strained cells' levels (r2SCAN, without spin-orbit coupling) gives HgZn4S5 [R3m] a holes' deformation potential of 2.8 eV.
strained cells' levels (r2SCAN, without spin-orbit coupling) predicts that NaSn3P3 [Pmc21] (temperature: 300, bands: hse06, carriers: holes, doping: 19) has a holes' deformation potential of 1.7 eV.
strained cells' levels (r2SCAN, without spin-orbit coupling) gives Rb2GaAlSn4 [P21] a holes' deformation potential of 2.0 eV.